Calculated properties

AgHfPd (C2/m, No. 12) | r²SCAN | mean Bader charge (Hf): 1.73 e | mean Bader charge (Pd): -1.04 e | mean Bader charge (Ag): -0.68 e
H$_{2}$O$_{4}$Te (Pc, No. 7) | r2SCAN + spin-orbit coupling | r2SCAN gap with the coupling: 2.65 eV
Ac$_{3}$Cs$_{4}$LaS$_{8}$ (R$\bar{3}$m, No. 166) | r2SCAN+rVV10 | mean Bader basin volume (Cs): 38.8 Å³ | mean Bader basin volume (La): 22.1 Å³ | mean Bader basin volume (Ac): 25.3 Å³ | mean Bader basin volume (S): 36.4 Å³
In$_{3}$PdSr (I4mm, No. 107) | r²SCAN | electrons per atom (filled shells, Pd 4d): 9.4 | band centre from the Fermi level (filled shells, Pd 4d): -2.99 eV | electrons per atom (filled shells, In 5s): 1.2 | band centre from the Fermi level (filled shells, In 5s): -5.45 eV | electrons per atom (filled shells, In 5p): 2.2 | band centre from the Fermi level (filled shells, In 5p): -2.62 eV
Bi$_{2}$CoHf$_{6}$ (P$\bar{6}$2m, No. 189) | PBEsol + spin-orbit coupling | superconducting gap: 0.071 meV | London penetration depth: 75 nm | coherence length: 740 nm | Sommerfeld coefficient with phonon enhancement: 18 mJ/(K² mol of formula units) | states of both spins at Fermi level: 0.59 per eV per atom | plasma energy: 3.2 eV
GaAs/In0.625Ga0.375As0.125P0.875 on GaAs(001) | HSE06 + spin-orbit coupling | electron barrier from the first layer into the second: -0.031 eV | hole barrier from the first layer into the second: 0.305 eV | calculated first layer's gap: 1.304 eV | calculated second layer's gap: 1.579 eV
SrO(100)/GeSb$_{2}$Te$_{4}$(0001) | r2SCAN+rVV10 | work of separation: 0.345 J/m² | shortest distance across: 3.49 Å | interface dipole: -0.569 eV
2H-Se$_{2}$Ta (P6$_{3}$/mmc, No. 194) | r²SCAN | largest atomic moment: 0.41 μB | magnetisation: 0.00 T | lead of parallel spins over the best other order: -26 meV per magnetic atom
La$_{3}$NPd (P2/m, No. 10) | r2SCAN+rVV10 | net magnetic moment: 0.05 μB/atom
Al$_{2}$MnTi$_{8}$ (Immm, No. 71) | r²SCAN | states at the Fermi level per eV per atom of its element (Ti 3d): 0.77 | states at the Fermi level per eV per atom of its element (Mn 3d): 0.27 | states at the Fermi level per eV per atom of its element (Al 3p): 0.18
C$_{6}$H$_{5}$N$_{3}$ (P2$_{1}$/m, No. 11) | r2SCAN+rVV10 | calculated band gap: 3.09 eV
Ca$_{3}$Ir$_{2}$Zn (R$\bar{3}$c, No. 167) | r²SCAN | unscreened plasma energy of free electrons: 3.93 eV | least unscreened plasma energy over polarisations: 2.24 eV | lowest plasmon: 9.17 eV | plasmonic quality −ε1/ε2 at 633 nm: 0.18 | sunlight absorbed by an opaque piece: 52 %
Pt$_{6}$SnTa (P4/mmm, No. 123), on the lattice of TaPt6Ga | PET-MAD-S 1.6 (machine-learned potential) | shear modulus (Hill average): 89.33 GPa | Young's modulus (Hill average): 238.0 GPa | elastic constant C11: 339.9 GPa | elastic constant C12: 178.8 GPa | elastic constant C13: 186.9 GPa | elastic constant C33: 343.5 GPa
IrMgO$_{6}$Y$_{2}$ (P2$_{1}$/c, No. 14) | r2SCAN shifted to the HSE06 gap | refractive index at 589 nm (nearly perpendicular to the ab plane): 1.33 | refractive index at 589 nm (along b): 1.44 | refractive index at 589 nm (at 7° from a): 1.75
TaNbSi2C4 (P3m1), -4.5% biaxial strain in the (10-10) plane | LDA (remark: doubtful) | density of states within about 0.2 eV of the Fermi level: 0.316 states/eV per atom
MoTaW (I4mm, No. 107) | r²SCAN | electrons per atom (filled shells, Ta 5d): 3.9 | band centre from the Fermi level (filled shells, Ta 5d): -2.38 eV | electrons per atom (filled shells, W 5d): 4.9 | band centre from the Fermi level (filled shells, W 5d): -2.48 eV | electrons per atom (filled shells, Mo 4d): 5.3 | band centre from the Fermi level (filled shells, Mo 4d): -2.42 eV
Mg3Al2N4 (C2/c) | r²SCAN | mean electron effective mass: 0.30 m_e
C$_{20}$H$_{20}$S$_{2}$ (P$\bar{1}$, No. 2) | r2SCAN+rVV10 shifted to the HSE06 gap | refractive index at 589 nm (at 40° from a): 1.61 | refractive index at 589 nm (at 25° from b): 2.02 | refractive index at 589 nm (at 52° from a): 2.34
Ti2V3Pd (R-3m), on the lattice of Ti2V3Ni | HSE06 | calculated band gap: 0.00 eV
Mn$_{4}$NiTa$_{5}$ (P4/mmm, No. 123) | r²SCAN | volume: 14.2 Å³/atom
Fm-3m LiBr(100) on Fd-3m Si(100), fit 2 | r2SCAN+rVV10 with HSE06 band edges | valence offset (film less substrate): -2.92 eV | conduction offset (film less substrate): 2.10 eV
cubic SrZrO$_{3}$(100)/TiNiSn(100), coincidence cell 2 | r2SCAN+rVV10 | work of separation: 1.75 J/m² | shortest distance across: 1.92 Å | interface dipole: -1.40 eV
LiVPt2 (P4/mmm) | PBEsol | density of states within about 0.2 eV of the Fermi level: 0.691 states/eV per atom | mean Fermi velocity: 4.593 10⁵ m/s | shear modulus (Hill average): 86.30 GPa | Young's modulus (Hill average): 211.7 GPa | elastic constant C11: 350.6 GPa | elastic constant C12: 71.56 GPa
In$_{4}$Sb$_{2}$Se$_{9}$ (101) surface (P2$_{1}$/m, No. 11) | DD-RSH-CAM, as a correction to r2SCAN+rVV10 | surface ionisation energy by DD-RSH-CAM: 5.42 eV | surface electron affinity by DD-RSH-CAM: 3.73 eV